Computed values

formula, space group, theory, result
wurtzite GaSb, P63mc, DFT (PBEsol), volume of the unit cell (Z = 2) 114.1 Å³
Cu2InGaSe4, I-4, DFT (PBE), conventional cell volume (16 atoms) 385.7 Å³
Ag3Si2, R-3m, WC, unit cell volume (hexagonal axes) 241.6 Å³; number of atoms in the cell 15
IrPd8, I4/mmm, DFT (r2SCAN), unit cell volume 268.4 Å³; number of atoms in the cell 18
Pd5Ag3, Cmmm, hybrid DFT (HSE06), unit cell volume (Z = 2) 253.9 Å³; volume per atom 15.87 Å³
cubic Laves phase ScAl2, -, PET-OMAD-S (machine-learned potential), volume of the unit cell 426.3 Å³; number of atoms in the cell 24
GeSe, R-3m, r2SCAN+rVV10, cell volume (hexagonal axes) 284.8 Å³; number of atoms in the cell 12
ReAsBr, P-6m2, rVV10, unit-cell volume 122.4 Å³; number of formula units Z 2
In4PAs3, P-4m2, PET-OMAD-S (machine-learned potential), unit cell volume 220.1 Å³; number of formula units Z 1
BaZnS2, P3121, DFT (r2SCAN), volume of the unit cell 325.3 Å³; number of formula units Z 3
Y3PdLi2, P4/mmm, DFT (r2SCAN), volume of the unit cell 145.5 Å³; number of formula units Z 1
GdVRu4Si3, P4/nmm, DFT (r2SCAN), unit cell volume 269.5 Å³; number of formula units Z 2
Pb2ScBiO6, Fm-3m, DFT (r2SCAN), unit cell volume 569.2 Å³; number of atoms in the cell 40; volume per atom 14.23 Å³
ZnSnO3, Amm2, SOGGA, cell volume (10 atoms) 165.9 Å³
La2YAl3, P63/mmc, DFT (r2SCAN), unit cell volume (12 atoms) 316.1 Å³
HgCu4, I4/m, DFT (PBEsol), conventional cell volume (Z = 2) 130.8 Å³; volume per atom 13.08 Å³